At the DD-RSH-CAM level, carbon incorporated on the hafnium sublattice (C(Hf)) in polar orthorhombic HfO2 [Pca21] shows a 0–0 transition energy for electron capture starting from charge state +1 of 5.46 eV, a lattice relaxation energy for electron capture by the +1 charge state of 1.50 eV, a mean phonon energy of the q → q − 1 electron-capture transition with q = +1 of 54 meV, a lower bound to the Huang-Rhys S factor for electron capture at a centre in charge state +1 of 27.9, a classical nonradiative multiphonon (NMP) barrier for electron capture in charge state +1 of 2.62 eV and a PL band maximum ħω_max for radiative capture of a CBM electron in charge state +1 of 3.96 eV.
At the r2SCAN+rVV10 with HSE06 band edges level, a sulfur self-interstitial (S(i)) in Cd5SeS4 [R3m] shows a 0–0 transition energy for electron capture starting from charge state +1 of 1.40 eV, a lattice relaxation energy for electron capture by the +1 charge state of 0.40 eV, a mean phonon energy of the q → q − 1 electron-capture transition with q = +1 of 29 meV, a lower bound to the Huang-Rhys S factor for electron capture at a centre in charge state +1 of 13.5, a classical nonradiative multiphonon (NMP) barrier for electron capture in charge state +1 of 0.64 eV and a PL band maximum ħω_max for radiative capture of a CBM electron in charge state +1 of 1.01 eV.